Simulation summary

At the Boltzmann equation in PET-MAD, on a structure that the potential relaxed and DFT didn't, with Ga's mass set to 27 level, Al4 Ga1 N5 (space group No. 160) (temperature: 300, grain: 20, mass of: Ga, mass: 27.0) shows a mean lattice thermal conductivity at 300 K by the Boltzmann equation in a learned potential, with one element's mass changed of 225.20 W/(m K), a lattice thermal conductivity in its best direction at 300 K by the Boltzmann equation in a learned potential, with one element's mass changed of 241.52 W/(m K), a lattice thermal conductivity in its worst direction at 300 K by the Boltzmann equation in a learned potential, with one element's mass changed of 192.56 W/(m K), a ratio of the best direction's lattice thermal conductivity to the worst's at 300 K by the Boltzmann equation in a learned potential, with one element's mass changed of 1.25, a mean lattice thermal conductivity with one isotope of each element at 300 K by the Boltzmann equation in a learned potential, with one element's mass changed of 229.03 W/(m K) and a mean width of the phonons, as a share of their frequency, at 300 K by the Boltzmann equation in a learned potential, with one element's mass changed of 0.19 %.
At the Boltzmann equation in PET-MAD, on a structure that the potential relaxed and DFT didn't, with Ga's mass set to 50.9 level, Ga1 O3 Y1 (space group No. 148) (temperature: 300, mass of: Ga, mass: 50.9) shows a mean lattice thermal conductivity at 300 K by the Boltzmann equation in a learned potential, with one element's mass changed of 5.75 W/(m K), a lattice thermal conductivity in its best direction at 300 K by the Boltzmann equation in a learned potential, with one element's mass changed of 5.82 W/(m K), a lattice thermal conductivity in its worst direction at 300 K by the Boltzmann equation in a learned potential, with one element's mass changed of 5.62 W/(m K), a ratio of the best direction's lattice thermal conductivity to the worst's at 300 K by the Boltzmann equation in a learned potential, with one element's mass changed of 1.04, a mean lattice thermal conductivity with one isotope of each element at 300 K by the Boltzmann equation in a learned potential, with one element's mass changed of 5.76 W/(m K) and a mean width of the phonons, as a share of their frequency, at 300 K by the Boltzmann equation in a learned potential, with one element's mass changed of 3.20 %.